With r2SCAN+U, we obtain for Ac₃Ni₂GaO₉ (#164) a net spin moment of 0.13 Bohr magnetons per atom.
With MACE-MPA-0 (machine-learned potential), we obtain for TiFeCoGe (F-43m) (on the lattice of CrFeCoGe) a bulk modulus B of 271 GPa.
With r2SCAN+U, we obtain for Ca2CoFeO6 (P-1) a magnitude of CQ(Co) of 137 MHz, a position of the highest-frequency peak in the cobalt NQR spectrum of 29.4 MHz, a principal component of the electric field gradient at the iron site of 3.02 ×10²¹ V/m² and an iron electric field gradient (EFG) asymmetry parameter of 0.10.
With r2SCAN, we obtain for CuNi₂Te₄ (#227) a lightness in the CIE L*a*b* color space of 78, a colour parameter a* of -1, a b* (CIELAB color) of 3 and a C* (CIELAB color) of 3.
Calculations on Na₃USn₂Te₆ (#12) with r2SCAN+rVV10 yield a largest sphere-integrated spin magnetic moment of 1.81 μ_B.
With r2SCAN, we obtain for the (100) surface of LaPt2Ge2 (P21/c) an E_surf of 1.31 J/m².
With r2SCAN, we obtain for HfTiMn (#74) a net spin moment of 0.34 Bohr magnetons per atom.
With HSE06 with spin–orbit coupling, we obtain for Al₀.₉₃₇₅In₀.₀₆₂₅Sb/In₀.₀₆₂₅Al₀.₅Ga₀.₄₃₇₅Sb grown on AlSb(110) an Ec(In₀.₀₆₂₅Al₀.₅Ga₀.₄₃₇₅Sb) - Ec(In₀.₀₆₂₅Al₀.₉₃₇₅Sb) of -0.126 eV, an Ev(In₀.₀₆₂₅Al₀.₉₃₇₅Sb) - Ev(In₀.₀₆₂₅Al₀.₅Ga₀.₄₃₇₅Sb) of -0.185 eV, a theoretical band gap Eg of Al0.9375In0.0625Sb of 1.478 eV and a theoretical band gap Eg of In₀.₀₆₂₅Al₀.₅Ga₀.₄₃₇₅Sb of 1.167 eV.
Calculations on BaPdF₆ (#148) with r2SCAN yield an effective mass of electrons in the (001) plane of 3.4 m₀ and a me* along c of 7.5 m₀.
With r2SCAN+D3(BJ)-ATM, we obtain for InSb3STe3Se2 (Cm) a formation energy per atom of -0.30 eV atom⁻¹.
With r2SCAN+DMFT at 600 K, paramagnetic, we obtain for Mg4VO5 (R-3m) (double counting: following, kelvin: 600) a DMFT spectral gap in the paramagnetic state of 3.4 eV, a DMFT long-time local moment along one axis in the paramagnetic state, maximum over sites of 2.89 μ_B and a maximum instantaneous local moment along a single axis (DMFT) of 2.96 μ_B.
Calculations on ZrTaCo (#70) with r2SCAN yield a lightness in the CIE L*a*b* color space of 80, a colour parameter a* of 3, a b* (CIELAB color) of 3 and a C* (CIELAB color) of 4.
Calculations on Ba₂₀Ga₅Ir₇O₄₄ (#6) with r2SCAN yield a b-axis hole effective mass of 2.3 m₀ and a hole effective mass along the a axis of 25 m₀.
Calculations on TiMoS₃ (#11) with r2SCAN yield an interband contribution to ε2 at 3 eV of 9.4 and an interband contribution to ε2 at 5 eV of 9.8.
Calculations on SrCaYBiO₆ (#2) with HSE06, with r2SCAN's spin-orbit correction yield a theoretical energy gap of the photodiode's absorbing layer of 3.85 eV.
Calculations on TaCo₃ (#139) with MGGAC yield a DOS within ~0.4 eV of EF of 0.935 states/eV per atom.